| formula | space group | case | functional | r2SCAN superconducting critical temperature from the anisotropic Eliashberg equations with any spin–orbit coupling (SOC) correction applied [K] |
|---|---|---|---|---|
| cubic NiRuBe2 | Fm-3m | spin-orbit: if heavy | anisotropic Eliashberg theory in r2SCAN | 1.6 |
| orthorhombic Ru6Ga5Ge | Cmmm | - | anisotropic Eliashberg theory in r2SCAN | 7.7 |
| hexagonal GaV4N3 | P6_3/mmc | spin-orbit: if heavy | anisotropic Eliashberg theory in r2SCAN | 4.1 |
| Sm2MgCu2 | P4/mbm | - | anisotropic Eliashberg theory in r2SCAN | 1.6 |
| orthorhombic Zr2ZnIn3 | Cmmm | - | anisotropic Eliashberg theory in r2SCAN | 0.0 |